compound & space group & system & functional & remark & result \\
\hline
TiTaIr2 & Pm & - & optB88-vdW & - & calculated bandgap 0.0 eV \\
Mn2NiPtN & P4/mmm & - & DFT-r2SCAN & - & shortest Ni–N bond length 1.89 Å; shortest Mn–N bond length 1.98 Å; shortest Mn–Pt bond length 2.74 Å \\
cobalt triphosphide skutterudite & - & - & r2SCAN+D3 & - & rigidity modulus μ of the isotropic aggregate 134 GPa; effective isotropic Young modulus Y 316 GPa; isotropic Poisson ratio ν 0.179; elastic tensor component C$_{11}$ 356 GPa; elastic tensor component C$_{12}$ 68.5 GPa; elastic tensor component C$_{13}$ 68.5 GPa \\
triclinic C$_{14}$H$_{15}$Cl$_{2}$NS & P$\bar{1}$, no. 2 & - & r2SCAN+rVV10 & - & electron density-of-states effective mass 3.7 m₀; conduction band effective density of states N$_{c}$ at 300 K 1.8e+20 cm⁻³; spacing of the two lowest CBs 0.09 eV; effective mass of a hole (m*$_{h}$) 16 m₀; hole density-of-states effective mass 11 m₀; valence band effective density of states N$_{v}$ at 300 K 8.7e+20 cm⁻³ \\
Sc4RuCu2Al & R-3m & - & DFT-r2SCAN & - & absolute value of the nuclear quadrupole coupling constant of copper 3.20 MHz; highest Cu NQR frequency 1.60 MHz; principal EFG component V$_{zz}$ at the Al site -0.73 ×10²¹ V/m²; η$_{Q}$(Al) 0.00; absolute value of the nuclear quadrupole coupling constant of aluminum 2.58 MHz; highest Al NQR frequency 0.774 MHz \\
NpZr3N6 & R-3 & - & DFT-r2SCAN & - & elastic constant C$_{15}$ 22.3 GPa \\
rhombohedral NiPd$_{2}$Sn$_{4}$ & R$\bar{3}$m, no. 166 & - & DFT-r2SCAN & - & spectral width of the hyperbolic regime 0.00 eV; interband ε$_{2}$ averaged over 800–2500 nm 30 \\
tetragonal Rb$_{2}$Cd$_{2}$InCl$_{7}$ & I4/mmm, no. 139 & - & r2SCAN+rVV10 & - & calculated E$_{g}$ (direct) 3.45 eV \\
Sr2NiN2 & I4/mmm & - & r2SCAN+rVV10 & - & ΔH$_{f}$ -0.8 eV/atom \\
CaNiCuAs2 & I-4m2 & - & DFT-r2SCAN & - & plasma energy ħω_p 4.19 eV; root mean square (RMS) electron velocity on the Fermi surface 6.28 ×10⁵ m/s; interconnect figure of merit ρλ 18.0 ×10⁻¹⁶ Ω m²; lowest plasma frequency ω$_{p}$ 4.11 eV; largest principal plasma frequency 4.23 eV; ρλ product along the best axis 17.9 ×10⁻¹⁶ Ω m² \\
orthorhombic Ta$_{2}$FeB$_{2}$ & Immm, no. 71 & - & DFT-r2SCAN & - & principal EFG component V$_{zz}$ at the B site 0.30 ×10²¹ V/m²; η$_{Q}$(B) 0.71; absolute value of the nuclear quadrupole coupling constant of boron 0.296 MHz; highest B NQR frequency 0.160 MHz \\
rhombohedral CsYS$_{2}$ & R$\bar{3}$m, no. 166 & gap: HSE06, wavelength: 589, thickness: 500 & r2SCAN+rVV10 with independent particles and HSE06's gap, where absorption reaches 1 per μm & by direct transitions alone, 0.62 eV above the indirect gap & E(α = 1 μm⁻¹) 3.69 eV \\
BaHfSi3O9 & P-6c2 & n-type carriers & HSE06 with spin–orbit coupling & - & peak relaxation-time-normalized power factor at 300 K with S at least 100 μV K⁻¹ in absolute value 3.2 ×10¹⁰ W/(m K² s); peak relaxation-time-normalized power factor at 600 K with S at least 100 μV K⁻¹ in absolute value 17 ×10¹⁰ W/(m K² s) \\
tetragonal MgZn$_{2}$Ga & P4/mmm, no. 123 & - & DFT-r2SCAN & - & unscreened Drude plasma energy 10.08 eV; minimum Drude plasma frequency over polarization directions 9.90 eV; lowest-energy plasmon 12.85 eV; Q$_{LSP}$ (−ε′/ε″) at 633 nm 1.1; absorptance averaged over the solar spectrum in the opaque limit 14 %; luminous transmittance T$_{lum}$ for a 10 nm thin film 10 % \\
monoclinic Y$_{6}$Ge$_{3}$TeSe$_{2}$ & C2/m, no. 12 & - & r2SCAN+rVV10 & - & elastic constant C$_{11}$ 155 GPa; elastic constant C$_{12}$ 25.0 GPa; elastic constant C$_{13}$ 28.6 GPa; elastic constant C$_{22}$ 127 GPa; elastic constant C$_{23}$ 57.6 GPa; elastic constant C$_{33}$ 124 GPa \\
rhombohedral sulphur & - & - & HSE06+BSE & - & binding energy of the lowest Q = 0 exciton 1.062 eV; optical gap (lowest bright exciton) 3.069 eV \\
Li(110) on LaOCl(001) (matlockite structure) & - & - & r2SCAN+rVV10 & - & interlayer distance at the interface 2.44 Å \\
CsCaInO3 & Cmcm & - & DFT-r2SCAN & - & absolute value of the nuclear quadrupole coupling constant of calcium 0.603 MHz; highest Ca NQR frequency 0.119 MHz; principal EFG component V$_{zz}$ at the In site -4.85 ×10²¹ V/m²; η$_{Q}$(In) 0.60; absolute value of the nuclear quadrupole coupling constant of indium 90.5 MHz; highest In NQR frequency 14.6 MHz \\
alpha-aluminum oxide & - & C-for-Al substitution (CAl) & DFT-HSE06 & the host may rearrange around C_Al(-3) & metastable (-2/-3) level relative to the valence band maximum 5.96 eV; metastable (-2/-3) level's depth below the conduction band minimum 2.15 eV \\
tetragonal SrGaAlTe$_{4}$ & P4/nbm, no. 125 & - & HSE06 with spin–orbit coupling & - & Seebeck coefficient S (undoped, DOS scattering, 900 K) -738 uV/K \\
InAs/GaAs$_{0.0625}$Sb$_{0.9375}$ heterostructure, pseudomorphic on InP(001) & - & - & HSE06 with spin–orbit coupling & - & CBO (GaAs$_{0.0625}$Sb$_{0.9375}$ relative to InAs) 1.01 eV; VBO (InAs relative to GaAs$_{0.0625}$Sb$_{0.9375}$) -0.642 eV; calculated energy gap of InAs 0.319 eV; calculated energy gap of GaAs$_{0.0625}$Sb$_{0.9375}$ 0.688 eV \\
rhombohedral MgBi$_{2}$Te$_{4}$ & R$\bar{3}$m, no. 166 & +1.2% shear strain between [0001] and [1-100] & optB86b-vdW & - & strain energy E$_{s}$ 0.363 meV per atom; shear stress component 0.305 GPa \\
rhombohedral NaH$_{3}$N$_{3}$C$_{3}$O$_{3}$Cl & R3m, no. 160 & -2.25% biaxial strain in the (0001) plane, other dimensions held & DFT-r2SCAN & - & strain energy E$_{s}$ 3.290 meV per atom; half-trace of the in-plane stress tensor (compression negative) -1.819 GPa \\
tetragonal Ca$_{2}$Pd$_{5}$In & I4/mmm, no. 139 & - & DFT-r2SCAN & - & calcium 3d density of states at the Fermi energy per eV per calcium atom 0.11; palladium 4d density of states at the Fermi energy per eV per palladium atom 0.12; indium 5s density of states at the Fermi energy per eV per indium atom 0.027; indium 5p density of states at the Fermi energy per eV per indium atom 0.50 \\
orthorhombic Sc$_{4}$O$_{4}$Se$_{3}$ & Amm2, no. 38 & - & r2SCAN with spin–orbit coupling & The undoped crystal's own electrons and holes change the coefficient by 10 μV/K or more up to 10¹⁸ per cm³ at 900 K, and the second set's often at heavier doping and lower temperature too. Those values hang on the gap, and on giving electrons and holes the same relaxation time. r2SCAN usually makes a gap too narrow. HSE06 gives these bands a gap of 1.39 eV & Seebeck coefficient α at 600 K without doping -254 uV/K; Seebeck coefficient α at 900 K without doping -120 uV/K \\
monoclinic DySbI$_{6}$ & C2, no. 5 & - & DFT-HSE06 & 4f levels left out & calculated bandgap 3.0 eV \\
tetragonal CoFe$_{6}$Ni$_{7}$ & P4/mmm, no. 123 & - & DFT-PBEsol & - & atomic volume 11 Å³/atom \\
(001) orthorhombic SrCu$_{2}$TiS$_{4}$ surface & P222$_{1}$, no. 17 & - & HSE06, as a correction to r2SCAN+rVV10 & - & surface IP_HSE06 3.51 eV; E$_{vac}$ − E$_{CBM}$ (HSE06, most stable face) 1.37 eV \\
monoclinic SrPt$_{2}$As$_{2}$ & P2$_{1}$/c, no. 14 & - & DFT-r2SCAN & - & bulk modulus B 104 GPa \\
monoclinic In$_{3}$Sn$_{2}$GeTe$_{6}$ & C2/m, no. 12 & - & r2SCAN+rVV10 & - & mean Bader charge on indium atoms 0.67 e; mean Bader charge on tin atoms 0.67 e; mean Bader charge on germanium atoms 0.43 e; mean Bader charge on tellurium atoms -0.63 e \\
tetragonal K$_{2}$AlH$_{5}$ & P4/mmm, no. 123 & - & evGW0@PBEsol & - & calculated min. direct gap 5.264 eV \\
orthorhombic La$_{2}$Si$_{4}$CN$_{6}$ & Pnma, no. 62 & - & DFT-r2SCAN & - & shortest Si–N bond length 1.70 Å; shortest Si–C bond length 1.91 Å; shortest La–N bond length 2.40 Å \\